{"compound": "tetragonal Li2Ni7Si3", "space_group": "I4/mmm", "method": "DFT-LDA", "formation energy [eV per atom]": -0.55}
{"compound": "tetragonal MgCoAs", "space_group": "P4/nmm", "method": "r²SCAN", "formation energy [eV per atom]": -0.38}
{"compound": "HfTaH4", "space_group": "P4/mmm", "method": "r²SCAN", "formation energy [eV per atom]": -0.31}
{"compound": "monoclinic MgZnSi2O6", "space_group": "C2/c", "method": "r²SCAN", "formation energy [eV per atom]": -2.75}
{"compound": "tetragonal KHI2", "space_group": "I4/mcm", "method": "r2SCAN+rVV10", "formation energy [eV per atom]": -0.85}
{"compound": "orthorhombic Ni3BeB4", "space_group": "Pmm2", "method": "r²SCAN", "formation energy [eV per atom]": -0.12}
{"compound": "cubic Li4I3Cl", "space_group": "Pm-3m", "method": "GGA-PBE", "formation energy [eV per atom]": -1.38}
{"compound": "cubic RhH (rhodium monohydride)", "space_group": "Fm-3m", "system": "no spin", "method": "GGA-PBE", "formation energy [eV per atom]": 0.06}